Computed values

LaPd2Zn (R-3m, rhombohedral); r2SCAN; mean Bader charge (La): 1.55 e; mean Bader charge (Pd): -0.87 e; mean Bader charge (Zn): 0.19 e
HfRhPtSi (I-4m2, tetragonal), constrained to the HfRhPtAl lattice; optB86b-vdW; density of states within about 0.2 eV of the Fermi level: 0.970 states/eV per atom; mean Fermi velocity: 2.186 10⁵ m/s
KMg2AlF8 (C2/m, monoclinic); r2SCAN; electron mass (along b): 0.56 m_e; electron mass (at 2° from c): 0.59 m_e; electron mass (at 2° from the normal to the bc plane): 0.61 m_e
ZrAuIn (F-43m, cubic); LDA; volume: 21 Å³/atom
ordered Na0.5Li0.5MnBr3 (R3, rhombohedral); r2SCAN+U+rVV10; energy above hull: 39 meV/atom; density: 4.05 g/cm³
Ba5AgAu4 (P4/mmm, tetragonal); r2SCAN; absorption of a small sphere in water (400 to 700 nm): 32 μm²/μm³; absorption of a small sphere in water (700 to 1350 nm): 16 μm²/μm³
Tl2Hg2NiCl8 (P-1); HSE06; calculated least direct gap: 3.22 eV; calculated band gap with spin-orbit coupling: 3.22 eV
CsDy2CuS4 (Cmcm, orthorhombic); r2SCAN shifted to the HSE06 gap; refractive index at 589 nm (along a): 2.56; refractive index at 589 nm (along b): 2.45; refractive index at 589 nm (along c): 2.60